Compound & Symmetry & Theory & Largest atomic magnetic moment [Bohr magnetons] & Volume magnetization μ_0M [T] & Energy of the lowest non-ferromagnetic order relative to the ferromagnetic state [meV per magnetic atom] \\
\hline
gadolinium(II) oxide (GdO) & P-3m1 & r2SCAN meta-GGA & 6.88 & 0.00 & -37.9 \\